Computed values

PBE run on PtGeS [Pca2_1, No. 29] finished: magnetic moment = 0.00 μB per formula unit
r²SCAN+rVV10 run on Na5AuSb2 [Pmma] finished: magnetic moment = 0.00 μB per formula unit
r²SCAN run on cesium rubidium gold oxide (Cs6Rb3AuO) [Ama2, No. 40] finished: magnetic moment = 0.6 μB per formula unit
r²SCAN+U run on Ni2FeF7 [P-1] finished: magnetic moment = 0.75 μB per formula unit